DFT results

At the r²SCAN level, W8Ca7BaO32 in P-4, No. 81 shows a fully quasi-harmonic mean linear thermal expansivity at T = 300 K computed with r2SCAN of 13.9 ×10⁻⁶ K⁻¹ and a percentage of the positive CTE contribution offset by negative-Grüneisen modes at 300 K (r2SCAN) of 1 %.